Simulation summary

[r2SCAN shifted to the HSE06 gap] La3IO8 (space group Cmcm): refractive index at long wavelengths = 1.99, electronic permittivity = 3.97, refractive index at 589 nm = 2.03, birefringence at long wavelengths = 0.012, birefringence at 589 nm = 0.013, Abbe number = 40
[HSE06 with spin–orbit coupling] La3 O6 Sc1 (space group R-3), n-type conduction: Seebeck coefficient at 300 K (doping 1e+18 per cm³) = -439 μV/K, Seebeck coefficient at 300 K (doping 1e+19 per cm³) = -249 μV/K, Seebeck coefficient at 300 K (doping 1e+20 per cm³) = -129 μV/K, Seebeck coefficient at 300 K (doping 1e+21 per cm³) = -113 μV/K
[r2SCAN+rVV10] I41/amd Sn(110) on Fd-3m Ge(100) (remark: this method failed a lab check: work of separation): work of separation = 1.38 J/m²
[r2SCAN] Hf1 O6 Sn1 Ti1 (space group P4₂nm): volume = 11.7 Å³/atom
[HSE06] Al1 Ga1 Mg1 N4 Sn1 (space group P-42₁c): theoretical least direct gap = 1.90 eV
[r2SCAN+rVV10 with HSE06 band edges] bcc Nb(100) on anti-Ruddlesden-Popper Ca₄P₂O(001) (remark: this method failed a lab check: a barrier's change between two metals on one substrate): electron barrier = -0.129 eV, hole barrier = 2.16 eV
[r2SCAN+rVV10] Cu1 N2 O6 (space group P-1), T = 300 K: median speed (heat carriers along the worst direction) = 1.4 km/s, median lifetime (heat carriers along the worst direction) = 5.8 ps
[r2SCAN] O8 Pb2 Si1 Sn1 (space group C2/m) (remark: without LO-TO splitting): highest zone-center phonon = 740 cm-1
[r2SCAN+rVV10 with HSE06 band edges] tetragonal PbClF(001)/monoclinic As₂Te₃(100) heterojunction: valence offset (film less substrate) = -3.10 eV, conduction offset (film less substrate) = 0.526 eV
[r2SCAN+rVV10 with HSE06 band edges] In1 Se3 Si1 (space group P-31m), In-site vacancy, under the most favorable growth conditions for the defect (remark: further charges may be stable): formation energy with Fermi level at valence band top (charge +3) = 1.67 eV, formation energy with Fermi level at valence band top (charge +1) = 2.37 eV, formation energy with Fermi level at valence band top (charge -1) = 3.77 eV, formation energy with Fermi level at valence band top (charge -2) = 4.51 eV, formation energy with Fermi level at valence band top (charge -3) = 5.84 eV
[r2SCAN] Co5 Fe4 (space group I4/mmm): permittivity at 633 nm (ε2) = 16
[r2SCAN+U] F3 O1 Rb1 V1 (space group Pbam): bulk modulus = 37 GPa
[HISS] C1 Mo1 N4 Nb4 (space group P3m1): density of states within about 0.2 eV of the Fermi level = 0.190 states/eV per atom
[r2SCAN] Ge6 Ni7 Sc4 (space group Im-3m): elastic constant (C11) = 219 GPa, elastic constant (C12) = 98.2 GPa, elastic constant (C44) = 76.1 GPa
[r2SCAN] Au6 Cu6 Y1 (space group Immm): states at the Fermi level = 0.32 per eV per atom
[r2SCAN with HSE06 band edges] Au3 S3 Sb1 (space group R3c), S-site P: emission width at 300 K (hole capture at charge -1) = 0.23 eV
[r2SCAN+D3(BJ)] Al2 Ga3 In1 Se3 Te3 (space group Cm): mean distance from Ga to its 4 nearest neighbours = 2.560 Å, mean distance from Al to its 4 nearest neighbours = 2.509 Å
[r2SCAN] As3 Ge3 Ti10 (space group P-62m): wavelength (dip in reflectance) = 600 nm, reflectance (dip in reflectance) = 48 %
[HSE06] Ca1 In2 S4 (space group Imma): theoretical least direct gap = 1.38 eV, theoretical band gap with spin-orbit coupling = 1.38 eV [lab value: Ca1 In2 S4 (Fd-3m): band gap = 1.98 eV]
[r2SCAN] Ag7 F31 Te6 (space group P1): energy above hull = 5 meV/atom, cohesive energy = 3.31 eV/atom, density = 5.37 g/cm³, formation energy with spin-orbit coupling = -1.909 eV/atom
[HSE06] Be2 Cu1 Ga1 S4 (space group I-42m): highest vibration at Γ, without the longitudinal shift, in HSE06 = 567 cm⁻¹, scattering efficiency of the strongest Raman line between 150 and 450 cm⁻¹ in HSE06 = 474.3 10⁻⁹ per cm and steradian, scattering efficiency of all the Raman lines between 150 and 450 cm⁻¹, longitudinal ones aside, in HSE06 = 1093.2 10⁻⁹ per cm and steradian, share of the strongest Raman line between 150 and 450 cm⁻¹ in the spectrum's area, in HSE06 = 42 %, strongest Raman line between 150 and 450 cm⁻¹ in HSE06 = 370 cm⁻¹
[PET-OMat-S (machine-learned potential)] Au5 Mn1 (space group Amm2): shear modulus (Hill average) = 23.72 GPa, Young's modulus (Hill average) = 66.96 GPa, highest zone-centre vibration of the computed cell = 157.6 cm⁻¹, Poisson's ratio (Hill average) = 0.412, longitudinal speed of sound in a polycrystal = 3.098 km/s, transverse speed of sound in a polycrystal = 1.201 km/s
[r2SCAN+rVV10] Cs2 Li2 Pu1 Te4 (space group C2/m): mean Bader basin volume (Cs) = 39.9 Å³, mean Bader basin volume (Li) = 4.0 Å³, mean Bader basin volume (Pu) = 22.4 Å³, mean Bader basin volume (Te) = 51.6 Å³
[r2SCAN] γ′-Ni₃Al: rms displacement along one axis at 0 K (Ni) = 0.039 Å, rms displacement along one axis at 0 K (Al) = 0.048 Å